HoPtBi (F-43m)
functional: r²SCAN
unit cell volume: 296.8 Å³
number of formula units Z: 4
volume per atom: 24.73 Å³

FeIClF (P42mc)
functional: r²SCAN+rVV10
unit cell volume: 183.3 Å³
number of formula units Z: 2

TiWPtSi3 (Amm2)
functional: r²SCAN
unit cell volume: 174.4 Å³
number of formula units Z: 2

potassium superoxide (Immm)
functional: r²SCAN
unit cell volume: 100.8 Å³
number of formula units Z: 2

V6BiSb3 (R3m)
functional: GGA-PBEsol
unit cell volume (hexagonal axes): 525.7 Å³
number of atoms in the cell: 30
volume per atom: 17.52 Å³

BaCa2Cu2Ga2 (R-3m)
functional: GGA-PBEsol
unit cell volume (hexagonal axes): 542.5 Å³
number of atoms in the cell: 21

KGaBr6 (P1)
functional: GGA-PBEsol
unit cell volume (Z = 1): 292.0 Å³

CdHg3Se3Te (Amm2)
functional: GGA-PBEsol
unit cell volume: 483.3 Å³
number of formula units Z: 2